DFT results

Ti3W3Al2 (space group R32) by DFT (PBEsol) => bulk modulus 183 GPa
Tl2BaSe2 (space group R-3m) by optB88-vdW => volume 34 Å³ per atom
W3P (space group I-42m) by r2SCAN meta-GGA => volume 15 Å³ per atom
C15 RbBi2 by DFT-LDA => volume 34 Å³ per atom
anion-first AlAs-on-Ga3InAs3Sb heterostructure containing Zn–S pairs at a strain of −1.5% by VASP (LAK) (remark: positive if it keeps its carrier in the second material) => valence band offset 1.33 eV, conduction band offset 0.0310 eV
PuNi (space group Cmcm) by r2SCAN meta-GGA => largest atomic moment 4.84 μB, magnetisation 1.65 T, size of the spin polarisation at Fermi level 71 %
HgCdGeSe4 (space group I-4) by HSE06 hybrid DFT => calculated band gap 1.5 eV
Fe4RuRh3 (space group Cmmm) by r2SCAN meta-GGA => density 9.78 g/cm³, energy above competing phases 16 meV/atom, cohesive energy 5.34 eV/atom, states at Fermi level 0.39 per eV per atom